Simulation summary

## IrTi$_{2}$B$_{2}$ (No. 127)
rMS-RPBEl results
cell volume: 111.4 Å³
number of formula units Z: 2
volume per atom: 11.14 Å³

## Pd$_{5}$MgCeP$_{2}$ (No. 123)
r2SCAN results
volume of the unit cell (Z = 1): 146.0 Å³

## TaBiO$_{4}$ (No. 65)
vdW-DF-cx results
unit cell volume (12 atoms): 172.7 Å³

## Co2MnGe (Fm-3m)
BLYP results
conventional cell volume (16 atoms): 197.4 Å³

## GeSiO$_{4}$ (No. 20)
HSE06 results
cell volume: 363.6 Å³
number of formula units Z: 4

## CdHgK$_{2}$Sb$_{2}$ (No. 115)
r2SCANh results
volume of the conventional unit cell (6 atoms): 192.5 Å³

## Pb$_{3}$H$_{4}$Br$_{2}$ (No. 164)
HSE06 results
unit-cell volume (9 atoms): 204.3 Å³
volume per atom: 22.70 Å³

## Cu$_{2}$LiGe (No. 225)
LDA results
volume of the unit cell: 190.0 Å³
number of atoms in the cell: 16
volume per atom: 11.88 Å³

## HfNb5C4 (C2/m)
PBEsol results
unit cell volume (Z = 2): 261.6 Å³

## CaPoO$_{3}$ (No. 148)
r2SCAN results
volume of the unit cell (hexagonal axes, 30 atoms): 462.3 Å³

## PtYAsO (No. 129)
r2SCAN results
unit cell volume: 135.0 Å³
number of atoms in the cell: 8

## Ga$_{2}$S$_{3}$ (No. 36)
r2SCAN+D3(BJ) results
unit cell volume: 399.1 Å³
number of formula units Z: 4